Computed values

At the r2SCAN shifted to the HSE06 gap level, ordoñezite (O6Sb2Zn) shows a real part of the refractive index at 589 nm with the electric field perpendicular to c of 1.98 and a refractive index n in the crystallographic c direction at λ = 589 nm of 2.06.
According to r2SCAN shifted to the HSE06 gap, AcC2N4Na (I422) has a real part of the refractive index at 589 nm with the electric field perpendicular to c of 2.13 and a refractive index n in the crystallographic c direction at λ = 589 nm of 1.80.
At the r2SCAN+rVV10 shifted to the HSE06 gap level, Cl4INa (C2/c) shows a refractive index (589 nm, 17° from c) of 1.59, a refractive index n at 11° from [100] (λ = 589 nm) of 2.31 and an index of refraction along b at a wavelength of 589 nm of 2.32.
At the r2SCAN+rVV10 shifted to the HSE06 gap level, KCu2InCl8 (P-1) shows a refractive index n at 16° from [100] (λ = 589 nm) of 1.68, a refractive index (589 nm, 16° from c) of 1.87 and a principal refractive index at 589 nm (28° from b) of 1.92.